AgAlSe2 (P3m1, no. 156)
functional: DFT (r2SCAN)
unit cell volume: 85.61 Å³
number of atoms in the cell: 4

Ta2SiC (P63/mmc)
functional: DFT (LDA)
unit cell volume (Z = 2): 106.2 Å³

Ba2SrUO6 (P21/c)
functional: r2SCAN+rVV10
unit cell volume (20 atoms): 344.2 Å³

Sc4Co (I4/m)
functional: DFT (LDA)
unit cell volume (Z = 2): 190.2 Å³

Ta3Ru4Zn (R-3m, no. 166)
functional: hybrid DFT (HSE06)
unit cell volume (hexagonal axes, 24 atoms): 359.4 Å³

SrBi2O4 (R-3m)
functional: rVV10
unit cell volume (hexagonal axes, 21 atoms): 415.2 Å³
volume per atom: 19.77 Å³

AgH (P6_3/mmc, no. 194)
functional: WC
unit cell volume (4 atoms): 39.45 Å³

La2LuAlO6 (R-3)
functional: r2SCAN+D3(BJ)
unit cell volume (hexagonal axes): 378.6 Å³
number of atoms in the cell: 30

KLiTe2 (P63/mmc)
functional: PBE+D3(BJ)
unit cell volume: 266.9 Å³
number of formula units Z: 2

Mo3Bi (Pm-3n)
functional: DFT (r2SCAN)
unit cell volume (Z = 2): 138.8 Å³

InAl3Sb4 (Pmm2)
functional: DFT-PBEsol
unit cell volume: 230.3 Å³
number of atoms in the cell: 8

Bi3InSe6 (R3m)
functional: r2SCAN+rVV10
unit cell volume (hexagonal axes, Z = 3): 843.6 Å³

Fe (Fd-3m, no. 227)
functional: DFT-PBE
unit cell volume: 292.3 Å³
number of atoms in the cell: 24

MgCdTe2 (Cm, no. 8)
functional: r2SCAN0
unit cell volume: 545.3 Å³
number of atoms in the cell: 16

NpBr3 (P6_3/m, no. 176)
functional: PBEsol+U
unit cell volume: 234.8 Å³
number of atoms in the cell: 8
volume per atom: 29.36 Å³

HgGa4As4S (R3m)
functional: HISS
unit cell volume (hexagonal axes): 687.7 Å³
number of atoms in the cell: 30

Al2BAs3 (P3m1)
functional: DFT-PBEsol
unit cell volume (12 atoms): 237.4 Å³
volume per atom: 19.78 Å³

CdZnSSe (Pmm2, no. 25)
functional: DFT (r2SCAN)
unit cell volume: 95.73 Å³
number of formula units Z: 1

BiAuO(SO4) (P2_1/c, no. 14)
functional: r2SCAN+rVV10
unit cell volume (Z = 4): 490.6 Å³
volume per atom: 15.33 Å³

Ca2NiPdNH (Pmmm, no. 47)
functional: DFT (r2SCAN)
unit cell volume: 90.06 Å³
number of atoms in the cell: 6

Sc2Al (P6_3/mmc, no. 194)
functional: revPBE
unit cell volume (Z = 2): 130.9 Å³
volume per atom: 21.81 Å³

BaSb2S4 (P2_1/c, no. 14)
functional: r2SCAN+rVV10
unit cell volume: 1485 Å³
number of formula units Z: 8

La3SnO2 (I4/mmm)
functional: DFT (r2SCAN)
unit cell volume (12 atoms): 285.0 Å³

AlSn (P3m1, no. 156)
functional: DFT (r2SCAN)
unit cell volume (Z = 2): 89.35 Å³

CSn3 (P3m1)
functional: DFT-PBEsol
unit cell volume (12 atoms): 273.2 Å³
volume per atom: 22.77 Å³

TcCo3Si4 (R3)
functional: DFT (r2SCAN)
unit cell volume (hexagonal axes, 24 atoms): 277.0 Å³

BaPr2PdO5 (P4/mbm, no. 127)
functional: DFT (r2SCAN)
unit cell volume: 275.6 Å³
number of atoms in the cell: 18

HgZn3S4 (Cm, no. 8)
functional: PET-OMAD-S (machine-learned potential)
unit cell volume: 330.0 Å³
number of formula units Z: 2

KAuS2 (P4/mbm, no. 127)
functional: r2SCAN+rVV10
unit cell volume (8 atoms): 191.9 Å³

Os4O5 (Cmcm, no. 63)
functional: HSE12s
unit cell volume: 428.7 Å³
number of atoms in the cell: 36

CoGa2 (Cmmm, no. 65)
functional: DFT-PBE
unit cell volume: 177.0 Å³
number of atoms in the cell: 12

Zr3PdAu5Al3 (Imm2)
functional: DFT-PBEsol
unit cell volume (24 atoms): 419.7 Å³
volume per atom: 17.49 Å³